Computed values

trigonal Ba3NiSn2O9 [P-3m1], temp. 300 K by r2SCAN+U → cubic-to-harmonic force ratio in percent at classical thermal displacements 21, four-phonon share of heat-carrying phonon scattering in per cent 6, wave-like tunneling share of κ_L in percent 13
tetragonal Cu2WSe4 [I-42m], temp. 300 K by r2SCAN+rVV10 → cubic-to-harmonic force ratio in percent at classical thermal displacements 17, four-phonon share of heat-carrying phonon scattering in per cent 11, wave-like tunneling share of κ_L in percent 1
TaRu7 [P-6m2], at 600 K by r²SCAN → cubic-to-harmonic force ratio in percent at classical thermal displacements 19, four-phonon share of heat-carrying phonon scattering in per cent 23, wave-like tunneling share of κ_L in percent 4
epsilon-VO(PO4) [Cc], temp. 600 K by r²SCAN → cubic-to-harmonic force ratio in percent at classical thermal displacements 19, four-phonon share of heat-carrying phonon scattering in per cent 23, wave-like tunneling share of κ_L in percent 24
triclinic MgS2O7 [P-1], temp. 300 K by r²SCAN → cubic-to-harmonic force ratio in percent at classical thermal displacements 12
hexagonal BaAgAs [P6_3/mmc], temp. 300 K by r2SCAN+rVV10 → cubic-to-harmonic force ratio in percent at classical thermal displacements 21, four-phonon share of heat-carrying phonon scattering in per cent 11, wave-like tunneling share of κ_L in percent 3
monoclinic GaTe [C2/m], temp. 600 K by r2SCAN+rVV10 → cubic-to-harmonic force ratio in percent at classical thermal displacements 26, four-phonon share of heat-carrying phonon scattering in per cent 15, wave-like tunneling share of κ_L in percent 3
ZnAuF6 [P21/c], at 300 K by r²SCAN → cubic-to-harmonic force ratio in percent at classical thermal displacements 20, four-phonon share of heat-carrying phonon scattering in per cent 10, wave-like tunneling share of κ_L in percent 11
BiScO3 [C2/c], at 300 K by r²SCAN → cubic-to-harmonic force ratio in percent at classical thermal displacements 15, four-phonon share of heat-carrying phonon scattering in per cent 17, wave-like tunneling share of κ_L in percent 19
monoclinic ordered TiGe0.5Si0.5 [P2_1/m], temp. 600 K by r²SCAN → cubic-to-harmonic force ratio in percent at classical thermal displacements 19, four-phonon share of heat-carrying phonon scattering in per cent 8, wave-like tunneling share of κ_L in percent 3
orthorhombic AgCrZrS4 [Imma], temp. 300 K by r²SCAN → cubic-to-harmonic force ratio in percent at classical thermal displacements 19, four-phonon share of heat-carrying phonon scattering in per cent 11, wave-like tunneling share of κ_L in percent 9
δ′-NbN [P63/mmc], at 600 K by r²SCAN → cubic-to-harmonic force ratio in percent at classical thermal displacements 15, four-phonon share of heat-carrying phonon scattering in per cent 13, wave-like tunneling share of κ_L in percent 0.00
MgWO4 [C2/c], at 600 K by r2SCAN+rVV10 → cubic-to-harmonic force ratio in percent at classical thermal displacements 20, four-phonon share of heat-carrying phonon scattering in per cent 16, wave-like tunneling share of κ_L in percent 19
monoclinic NiCoP4O12 [C2/c], temp. 600 K by r2SCAN+U → cubic-to-harmonic force ratio in percent at classical thermal displacements 18, four-phonon share of heat-carrying phonon scattering in per cent 40, wave-like tunneling share of κ_L in percent 57
tetragonal ordered ZnTe0.5Se0.5 [P-4m2], temp. 600 K by r2SCAN+rVV10 → cubic-to-harmonic force ratio in percent at classical thermal displacements 30, four-phonon share of heat-carrying phonon scattering in per cent 28, wave-like tunneling share of κ_L in percent 2
Ag2MgSiSe4 [I-42m], at 300 K by r2SCAN+rVV10 → cubic-to-harmonic force ratio in percent at classical thermal displacements 22, four-phonon share of heat-carrying phonon scattering in per cent 30, wave-like tunneling share of κ_L in percent 26